optB88-vdW predicts that a neutral hafnium vacancy (site 2 of 3) in monoclinic Hf3Zr2N5 (hafnium zirconium nitride) (Cm, no. 8) (30-atom cell, from the pure elements) (remark: doubtful: it includes the strain energy of another functional's geometry) has an energy of formation of 3.14 eV.

SevenNet-0 (machine-learned potential) predicts that a neutral Pd-on-Cu antisite (site 3 of 7) in Pd3Cu13 (Amm2) (32-atom cell, Pd-rich) has an energy of formation of -0.24 eV.

optB88-vdW gives a neutral antimony vacancy (site 4 of 4) in monoclinic SSb2Te2 (Cm, no. 8) (30-atom cell, from the pure elements) (remark: doubtful: it includes the strain energy of another functional's geometry) an energy of formation of 1.77 eV.

MS1 gives neutral phosphorus on the indium site (site 5 of 7) in orthorhombic As4In7N2P (Imm2, no. 44) (28-atom cell, from the pure elements) (remark: doubtful: it includes the strain energy of another functional's geometry) an energy of formation of 0.37 eV.

PET-OMAD-S (machine-learned potential) predicts that a neutral sulfur vacancy (site 5 of 7) in monoclinic Mg3Pb5S7Se (Cm, no. 8) (48-atom cell, from the pure elements) has an energy of formation of 3.13 eV.

DFT-HSE06 gives neutral ruthenium on the iridium site in tetragonal IrLa2O2P2Ru (P-4m2, no. 115) (32-atom cell, from the pure elements) (remark: doubtful: it includes the strain energy of another functional's geometry) an energy of formation of -0.28 eV.

DFT-PBEsol predicts that neutral argon at an interstitial site in tetragonal SrCu3O4 (strontium copper oxide) (P4/mmm, no. 123) (32-atom cell, from the pure elements) (remark: doubtful) has an energy of formation of 2.59 eV.

DFT-r2SCAN predicts that a neutral zirconium vacancy in tetragonal ZrNi2Si2 (zirconium nickel silicide) (I4/mmm, no. 139) (Zr-rich) has an energy of formation of 4.46 eV.

SevenNet-0 (machine-learned potential) predicts that a neutral gallium vacancy (site 1 of 2) in monoclinic ScInGaN3 (scandium indium gallium nitride) (C2, no. 5) (36-atom cell, from the pure elements) has an energy of formation of 1.93 eV.

DFT-r2SCAN predicts that a neutral titanium vacancy in orthorhombic Ti4MoSi3 (titanium molybdenum silicide) (Cmmm, no. 65) (32-atom cell, from the pure elements) has an energy of formation of 1.60 eV.

r2SCAN+SOC predicts that a neutral W vacancy in NbWMo6 (P4/mmm) (32-atom cell, from the pure elements) has an energy of formation of 3.70 eV.

TM predicts that a neutral Sc vacancy in YSc2Pt9 (P4/mmm) (24-atom cell, from the pure elements) (remark: doubtful: it includes the strain energy of another functional's geometry) has an energy of formation of 5.84 eV.

DFT (LDA) predicts that a neutral sulfur vacancy in orthorhombic AgAsS (Pnma, no. 62) (48-atom cell, from the pure elements) (remark: doubtful: it includes the strain energy of another functional's geometry) has an energy of formation of 1.59 eV.

BLYP gives a neutral Se vacancy (next to 3 Ba, 1 Ca and 2 Sr) in Ba2SrCaSe4 (P2/m) (32-atom cell, from the pure elements) (remark: doubtful: it includes the strain energy of another functional's geometry) an energy of formation of 5.62 eV.

r2SCAN+rVV10 gives a neutral platinum vacancy (site 2 of 2) in orthorhombic intermetallic Fe2Pt3 (Fdd2, no. 43) (30-atom cell, Pt-rich) (remark: doubtful: it includes the strain energy of another functional's geometry) an energy of formation of 1.81 eV.

DFT-r2SCAN predicts that a neutral oxygen vacancy in orthorhombic BaFe2OS2 (Pmmn, no. 59) (O-rich) has an energy of formation of 4.99 eV.